CuAlSTe in Ama2, orthorhombic; vdW-DF-cx (remark: doubtful: it includes the strain energy of another functional's geometry); energy per atom referenced to the I212121 atomic arrangement 41.41 meV per atom